First-principles data

formula & symmetry & theory & unit cell volume [Å³] & number of formula units Z \\
\hline
Nb$_4$B$_2$SnTe & P$\bar{6}$m2, no. 187 & MS-PBEl & 131.5 & 1 \\